When the (010) surface of La2Si3 (space group Cmcm) is calculated with RPBE, the ΔE_N (RPBE) is -0.87 eV.

When Bi15La32RuSb16(1 0 0) surface (space group Pm-3m) is calculated with RPBE, the ΔE_N (RPBE) is -0.79 eV.

When the (10-14) surface of CePaC2 (space group R-3m) is calculated with RPBE, the ΔE_N (RPBE) is -1.51 eV.

When B2 ScZn(1 1 0) surface (space group Pm-3m) is calculated with RPBE, the ΔE_N (RPBE) is -1.80 eV.

We ran RPBE on Ba7BiCu2(0 0 1) surface (space group Cmc2_1) (remark: relaxed again to a volume 10% larger than its try's) and found that its ΔE_N (RPBE) is -1.33 eV.

We ran RPBE on Ca2Pd2Ag (space group Immm) and found that its ΔE_N (RPBE) is 0.99 eV.

When Fe14GaSi(0 0 1) surface (space group P4/mmm) is calculated with RPBE, the ΔE_N (RPBE) is -1.11 eV.

When In2N3Ti5(01-12) surface (space group R-3m) is calculated with RPBE, the ΔE_N (RPBE) is -1.00 eV.

We ran RPBE on Co5Ir13Mn2(0001) surface (space group R3m) (slab: large) and found that its ΔE_N (RPBE) is -0.52 eV, its ΔE_O (RPBE) is 0.56 eV and its nitrogen adsorption energy minus oxygen adsorption energy calculated with the RPBE functional is -1.07 eV.